According to r2SCAN, a (0 1 1)-oriented BaCa$_{14}$Mg surface (space group Amm2) (top layer 4 Ca, then BaCa$_3$) has a WF of 2.89 eV.
At the PBEsol level, a (010) film of Ir2MnTe6 (about 8 Å thick (on the ordered crystal's own axes), with Rh for the outermost Ir) shows a N(E) within ~0.2 eV of E$_F$ of 0.595 states/eV per atom, a spin polarisation of the electronic states near the Fermi level of -2.70 % and a max. atomic spin moment m$_s$ of 3.187 μB.
According to r2SCAN, YbMgF$_4$ (space group C2/c) has a minimum Mg–F interatomic distance of 1.93 Å and a minimum Yb–F interatomic distance of 2.32 Å.
According to r2SCAN, ScNb$_2$Al$_4$ (space group I4/mmm) has an average Bader charge of Sc of 1.51 e, an average Bader charge of Nb of 0.00 e and an average Bader charge of Al of -0.38 e.